## Ca2AlTaO6 in P21/c
r2SCAN meta-GGA results
root mean square displacement (RMSD) of Ta along the crystallographic a axis at 298 K: 0.051 Å
rms displacement of Ta along the b axis at 298 K: 0.051 Å
298 K rms displacement ⟨u_c²⟩^(1/2) of tantalum atoms: 0.050 Å
root mean square displacement (RMSD) of O along the crystallographic a axis at 298 K: 0.073 Å
rms displacement of O along the b axis at 298 K: 0.075 Å
298 K rms displacement ⟨u_c²⟩^(1/2) of oxygen atoms: 0.074 Å

## C2H3O7PU in P21/c
r2SCAN+rVV10 results
root mean square displacement (RMSD) of C along the crystallographic a axis at 298 K: 0.132 Å
rms displacement of C along the b axis at 298 K: 0.111 Å
298 K rms displacement ⟨u_c²⟩^(1/2) of carbon atoms: 0.114 Å
root mean square displacement (RMSD) of P along the crystallographic a axis at 298 K: 0.071 Å
rms displacement of P along the b axis at 298 K: 0.078 Å
298 K rms displacement ⟨u_c²⟩^(1/2) of phosphorus atoms: 0.111 Å

## Ba3Co(CN)3 in P6_3/m, No. 176
r2SCAN meta-GGA results
298 K rms displacement ⟨u_c²⟩^(1/2) of barium atoms: 0.094 Å
u_rms of Ba perpendicular to c at 298 K: 0.112 Å
298 K rms displacement ⟨u_c²⟩^(1/2) of cobalt atoms: 0.099 Å
u_rms of Co perpendicular to c at 298 K: 0.091 Å
298 K rms displacement ⟨u_c²⟩^(1/2) of carbon atoms: 0.098 Å
u_rms of C perpendicular to c at 298 K: 0.099 Å

## InCrCl6 in C2, No. 5
r2SCAN+U+rVV10 results
root mean square displacement (RMSD) of In along the crystallographic a axis at 298 K: 0.114 Å
rms displacement of In along the b axis at 298 K: 0.111 Å
298 K rms displacement ⟨u_c²⟩^(1/2) of indium atoms: 0.143 Å
root mean square displacement (RMSD) of Cr along the crystallographic a axis at 298 K: 0.110 Å
rms displacement of Cr along the b axis at 298 K: 0.107 Å
298 K rms displacement ⟨u_c²⟩^(1/2) of chromium atoms: 0.127 Å

## BiNiSbO6 in P4_2nm, No. 102
r2SCAN+U results
298 K rms displacement ⟨u_c²⟩^(1/2) of oxygen atoms: 0.066 Å
u_rms of O perpendicular to c at 298 K: 0.088 Å

## Cs2Sn3Sb2S10 in P2_1/c, No. 14
r2SCAN+rVV10 results
root mean square displacement (RMSD) of Sb along the crystallographic a axis at 298 K: 0.124 Å
rms displacement of Sb along the b axis at 298 K: 0.146 Å
298 K rms displacement ⟨u_c²⟩^(1/2) of antimony atoms: 0.127 Å
root mean square displacement (RMSD) of S along the crystallographic a axis at 298 K: 0.149 Å
rms displacement of S along the b axis at 298 K: 0.138 Å
298 K rms displacement ⟨u_c²⟩^(1/2) of sulfur atoms: 0.130 Å

## Lu2CAt2 in P-3m1, No. 164
r2SCAN+rVV10 results
298 K rms displacement ⟨u_c²⟩^(1/2) of lutetium atoms: 0.085 Å
u_rms of Lu perpendicular to c at 298 K: 0.090 Å
298 K rms displacement ⟨u_c²⟩^(1/2) of carbon atoms: 0.097 Å
u_rms of C perpendicular to c at 298 K: 0.094 Å
298 K rms displacement ⟨u_c²⟩^(1/2) of astatine atoms: 0.101 Å
u_rms of At perpendicular to c at 298 K: 0.092 Å

## Cu2MnGeSe4 in Pmn2_1, No. 31
r2SCAN meta-GGA results
root mean square displacement (RMSD) of Ge along the crystallographic a axis at 298 K: 0.099 Å
rms displacement of Ge along the b axis at 298 K: 0.098 Å
298 K rms displacement ⟨u_c²⟩^(1/2) of germanium atoms: 0.095 Å
root mean square displacement (RMSD) of Se along the crystallographic a axis at 298 K: 0.107 Å
rms displacement of Se along the b axis at 298 K: 0.107 Å
298 K rms displacement ⟨u_c²⟩^(1/2) of selenium atoms: 0.102 Å